First-principles data

## Si4Ge3Sn [Cm]
GFN1-xTB (tight binding) results
cell volume V (16 atoms): 380.9 Å³